Calculated properties

CdAgYF₆ (No. 174)
functional: r²SCAN
unit cell volume: 112.4 Å³
number of atoms in the cell: 9